Calculations on Pt2Si (I4/mmm) with MACE-MPA-0 (machine-learned potential) (remark: doubtful) yield a volume of the unit cell (Z = 2) of 93.68 Å³.

With PBE, we obtain for LaMn2Pt2As6 (C2/c) a volume of the conventional unit cell (Z = 4) of 844.8 Å³ and a volume per atom of 19.20 Å³.

With MS0, we obtain for Sr3BaS4 (P4/mmm) a unit-cell volume of 234.4 Å³ and a number of formula units Z of 1.

With PBEsol, we obtain for Al3SiCN3 (Pm) a unit-cell volume (8 atoms) of 83.67 Å³ and a volume per atom of 10.46 Å³.